amorphous In38Sn35Zn27 oxide; DFT-r2SCAN (remark: a learned potential made the glass); static dielectric constant: 14.933
InNi2SbO6 in R3, rhombohedral; DFT-HSE06; calculated least direct gap: 3.00 eV; calculated band gap with spin-orbit coupling: 2.95 eV
Sc2Rh in Fddd; DFT-r2SCAN; states at the Fermi level: 0.76 per eV per atom
Pt3Ge2 (platinum germanide) in Pnma, orthorhombic; DFT-r2SCAN; permittivity at 633 nm (ε2): 20
Al2CaSiO6 in Cc, monoclinic, substitutional La impurity at the Ca site, in the growth regime where the defect forms most readily; r2SCAN with HSE06 band edges; formation energy with Fermi level at valence band top (charge +1): -3.74 eV; formation energy with Fermi level at valence band top (charge -1): 7.75 eV; formation energy with Fermi level at valence band top (charge -2): 14.51 eV; formation energy with Fermi level at valence band top (charge -3): 21.04 eV
CuAg2Ga8 intermetallic in Immm, orthorhombic; DFT-r2SCAN; colour CIELAB (L*): 92; colour CIELAB (a*): 0.00; colour CIELAB (b*): 0.00; colour CIELAB (C*): 0.00
TiNi5Te2 (titanium nickel telluride) in I4/mmm, tetragonal, spin polarisation off; DFT-r2SCAN; volume: 16.6 Å³/atom
GeF4 in I-43m, cubic, at 3 GPa; rVV10; lowest optical phonon at the zone centre (negative if imaginary): 152.3 cm⁻¹
monoclinic wolframite-type WCuO4; PBEsol+U; strongest infrared line: 755 cm-1; strongest infrared line's intensity: 1499 km/mol; total infrared intensity: 6441 km/mol; highest polar longitudinal frequency: 924 cm-1
Pu3GeC in P6_3/mmc, hexagonal; DFT-r2SCAN; field gradient Vzz (Ge): 4.86 ×10²¹ V/m²; field gradient's asymmetry (Ge): 0.00; quadrupole coupling size (Ge): 23.0 MHz; highest NQR line (Ge): 3.84 MHz; field gradient Vzz (C): 0.02 ×10²¹ V/m²
ErRhIn5 in P4/mmm; DFT-PBEsol; reflectance at 589 nm: 61.77 %; refractive index at 589 nm: 3.122; extinction coefficient at 589 nm: 3.959; refractive index at 193 nm: 1.073; extinction coefficient at 193 nm: 2.164
Hf2Zn intermetallic in I4/mmm, tetragonal; DFT-r2SCAN; quadrupole coupling size (Zn): 3.61 MHz; highest NQR line (Zn): 1.08 MHz
Na2ZnS2 (sodium zinc sulfide) in Ibam, orthorhombic; DFT-r2SCAN; electron Frohlich coupling: 1.69; electron polaron binding: 55 meV; electron polaron mass: 0.37 m_e; hole Frohlich coupling: 3.95; hole polaron binding: 134 meV
Y2CoGa intermetallic in Amm2, orthorhombic; DFT-r2SCAN; states at the Fermi level: 0.95 per eV per atom
Ag6W3O8(TeO3)4 in C2/c, F on O's site, site 8f at 0.08 0.12 0.95, in equilibrium with the phases into which the crystal would decompose; r2SCAN with HSE06 band edges; formation energy with Fermi level in mid gap: 0.95 eV
Ge2SeTe in Cm; DFT-HSE06; calculated band gap: 0.95 eV